DFT results

Formula & Space group & Functional & Density of states at the Fermi energy [per eV per atom] \\
\hline
Am$_{4}$Se$_{7}$S & No. 1 & r2SCAN & 0.98 \\
arsenic (As) & No. 221 & r2SCAN & 0.39 \\
AgTi$_{2}$S$_{4}$ & No. 227 & r2SCAN & 0.38 \\
LaPdPtIn & R3m & r2SCAN & 0.52 \\